We ran r2SCAN+rVV10 with HSE06 band edges on the point defect Sb_Sn in Cd₂SnSiAs₄ (I4̄) (at the chemical potential limit most favorable to the defect) and found that its defect formation energy at the valence band maximum (q = +1) is 0.03 eV, its defect formation energy at the valence band maximum (q = 0) is 0.94 eV and its defect formation energy at the valence band maximum (q = -1) is 2.30 eV.

When the point defect F_O in Cu₂ScInO₄ (P3̄m1) (2d position, fractional coordinates 1/3, 2/3, 0.09, growth conditions that best promote this defect) is calculated with r2SCAN with HSE06 band edges (remark: further charges may be stable), the defect formation energy at the valence band maximum (q = +1) is 0.32 eV and the defect formation energy at the valence band maximum (q = 0) is 2.36 eV.

When Mo on V's site in Cu3VTe3S (R3m) (in the growth that favours it most) is calculated with r2SCAN with HSE06 band edges (remark: further charges may be stable), the defect formation energy at the valence band maximum (q = +1) is 0.18 eV and the defect formation energy at the valence band maximum (q = 0) is 0.74 eV.

When the point defect Mg_Ga in Na₂Ga₂GeO₆ (C2/m) (at the chemical potential limit most favorable to the defect) is calculated with r2SCAN with HSE06 band edges (remark: further charges may be stable), the defect formation energy at the valence band maximum (q = +1) is 2.63 eV, the defect formation energy at the valence band maximum (q = 0) is 1.65 eV and the defect formation energy at the valence band maximum (q = -1) is 3.21 eV.

We ran r2SCAN+rVV10 with HSE06 band edges on the point defect Li_Mg in BaCaMgAsP (Cmc2₁) (at the chemical potential limit most favorable to the defect) and found that its defect formation energy at the valence band maximum (q = 0) is 0.81 eV and its defect formation energy at the valence band maximum (q = -1) is 0.83 eV.

We ran r2SCAN with HSE06 band edges on H vacancy in KH3Se2O8 (P21/c) (site 4e at 0.23 0.57 0.5, in equilibrium with the phases into which the crystal would decompose) and found that its defect formation energy at the valence band maximum (q = +1) is -0.48 eV, its defect formation energy at the valence band maximum (q = 0) is 1.47 eV and its defect formation energy at the valence band maximum (q = -1) is 3.10 eV.

When Sn on As's site in Sr3Si2As4 (C2/c) (site 8f at 0.25 0.2 0.28, in the growth that favours it most) is calculated with r2SCAN+rVV10 with HSE06 band edges, the defect formation energy at the valence band maximum (q = +2) is 1.43 eV, the defect formation energy at the valence band maximum (q = +1) is 1.20 eV, the defect formation energy at the valence band maximum (q = 0) is 1.32 eV and the defect formation energy at the valence band maximum (q = -1) is 2.22 eV.

When the point defect Mg_Lu in Fr₃Lu(PO₄)₂ (P3̄m1) (at the chemical potential limit most favorable to the defect) is calculated with r2SCAN with HSE06 band edges (remark: further charges may be stable), the defect formation energy at the valence band maximum (q = 0) is 1.84 eV and the defect formation energy at the valence band maximum (q = -1) is 3.50 eV.

We ran r2SCAN with HSE06 band edges on the point defect O_N in ScAl₃N₄ (Cm) (Wyckoff site 2a, (x, y, z) = (0.56, 0, 0.25), atomic chemical potentials minimizing the defect formation energy) (remark: further charges may be stable) and found that its defect formation energy at the valence band maximum (q = +1) is -2.98 eV and its defect formation energy at the valence band maximum (q = -1) is 6.14 eV.

We ran r2SCAN+rVV10 with HSE06 band edges on interstitial H in Ba13Sn8Si6As22 (I-42m) (in the growth that favours it most) and found that its defect formation energy at the valence band maximum (q = +1) is 0.48 eV and its defect formation energy at the valence band maximum (q = -1) is 1.93 eV.

When the point defect Ca_Zn in Ca₂ZnN₂ (I4/mmm) (at the chemical potential limit most favorable to the defect) is calculated with r2SCAN with HSE06 band edges, the defect formation energy at the valence band maximum (q = +1) is 1.67 eV, the defect formation energy at the valence band maximum (q = 0) is 2.01 eV, the defect formation energy at the valence band maximum (q = -1) is 3.75 eV and the defect formation energy at the valence band maximum (q = -2) is 5.57 eV.

When the point defect Cd_Mg in Mg₂CdTe₃ (Cc) (Wyckoff site 4a, (x, y, z) = (0, 0.08, 0), atomic chemical potentials minimizing the defect formation energy) is calculated with r2SCAN+rVV10 with HSE06 band edges, the defect formation energy at the valence band maximum (q = +2) is 0.51 eV and the defect formation energy at the valence band maximum (q = 0) is -0.01 eV.

We ran r2SCAN with HSE06 band edges on the point defect Ruᵢ in tetragonal PbTiO₃ (at the chemical potential limit most favorable to the defect) (remark: further charges may be stable) and found that its defect formation energy at the valence band maximum (q = +4) is -1.43 eV, its defect formation energy at the valence band maximum (q = +3) is -0.71 eV, its defect formation energy at the valence band maximum (q = +2) is 0.21 eV, its defect formation energy at the valence band maximum (q = +1) is 1.49 eV and its defect formation energy at the valence band maximum (q = 0) is 3.04 eV.

When the point defect In_Cd in HgCd₃Te₄ (P4̄m2) (2f site at (0.5, 0.5, 0.25), at the chemical potential limit giving the lowest defect formation energy) is calculated with r2SCAN+rVV10 with HSE06 band edges, the defect formation energy at the valence band maximum (q = +1) is -0.58 eV and the defect formation energy at the valence band maximum (q = 0) is 0.52 eV.

We ran r2SCAN+rVV10 with HSE06 band edges on the point defect V_Mg in AgMg₂InTe₄ (I4̄2m) (at the chemical potential limit most favorable to the defect) (remark: further charges may be stable) and found that its defect formation energy at the valence band maximum (q = +2) is 1.86 eV, its defect formation energy at the valence band maximum (q = -1) is 2.31 eV and its defect formation energy at the valence band maximum (q = -2) is 3.27 eV.

We ran r2SCAN+rVV10 with HSE06 band edges on the point defect V_Te in Ag₂ZnSiTe₄ (I4̄) (at the chemical potential limit most favorable to the defect) (remark: further charges may be stable) and found that its defect formation energy at the valence band maximum (q = +2) is 2.08 eV, its defect formation energy at the valence band maximum (q = +1) is 2.18 eV, its defect formation energy at the valence band maximum (q = 0) is 2.10 eV, its defect formation energy at the valence band maximum (q = -1) is 3.08 eV and its defect formation energy at the valence band maximum (q = -2) is 4.10 eV.

We ran r2SCAN with HSE06 band edges on the point defect Eu_Ca in orthorhombic Ca₃AsN (Wyckoff position 4c at (0.01, 0.25, 0.04), growth conditions giving the defect its lowest formation energy) and found that its defect formation energy at the valence band maximum (q = +1) is -0.68 eV, its defect formation energy at the valence band maximum (q = 0) is 0.14 eV and its defect formation energy at the valence band maximum (q = -1) is 1.99 eV.

When the point defect Liᵢ in CuC₂N₃ (Cmcm) (reservoirs: phases into which the host would decompose) is calculated with r2SCAN+rVV10 with HSE06 band edges (remark: further charges may be stable), the defect formation energy at the valence band maximum (q = +1) is -1.19 eV.

We ran r2SCAN+rVV10 with HSE06 band edges on Mg on Tm's site in TmOI (P4/nmm) (in the growth that favours it most) (remark: further charges may be stable) and found that its defect formation energy at the valence band maximum (q = 0) is 2.13 eV and its defect formation energy at the valence band maximum (q = -1) is 2.84 eV.

We ran r2SCAN+rVV10 with HSE06 band edges on the point defect Hᵢ in Ca₂SiSe₄ (Pnma) (at the chemical potential limit most favorable to the defect) and found that its defect formation energy at the valence band maximum (q = +1) is 0.12 eV, its defect formation energy at the valence band maximum (q = 0) is 2.35 eV and its defect formation energy at the valence band maximum (q = -1) is 3.73 eV.

When Ag on Cd's site in Na6CdCl8 (Fm-3m) (in the growth that favours it most) is calculated with r2SCAN with HSE06 band edges (remark: further charges may be stable), the defect formation energy at the valence band maximum (q = +2) is 0.71 eV, the defect formation energy at the valence band maximum (q = +1) is 0.05 eV, the defect formation energy at the valence band maximum (q = 0) is 1.03 eV, the defect formation energy at the valence band maximum (q = -1) is 3.30 eV and the defect formation energy at the valence band maximum (q = -2) is 9.18 eV.

We ran r2SCAN with HSE06 band edges on Cu on Si's site in Cu2HgSiS4 (Pmn21) (in the growth that favours it most) and found that its defect formation energy at the valence band maximum (q = -3) is 5.20 eV.

We ran r2SCAN with HSE06 band edges on the point defect B_Si in 4H-SiC (Wyckoff position 2b at (1/3, 2/3, 0.25), growth conditions that minimize the defect formation energy) and found that its defect formation energy at the valence band maximum (q = 0) is 2.79 eV and its defect formation energy at the valence band maximum (q = -1) is 2.94 eV.

When the point defect V_Mg in β-NaFeO2-type MgSnN₂ (reservoirs: phases into which the host would decompose) is calculated with r2SCAN with HSE06 band edges, the defect formation energy at the valence band maximum (q = +4) is 3.79 eV, the defect formation energy at the valence band maximum (q = +3) is 4.07 eV, the defect formation energy at the valence band maximum (q = +2) is 3.70 eV and the defect formation energy at the valence band maximum (q = -2) is 8.82 eV.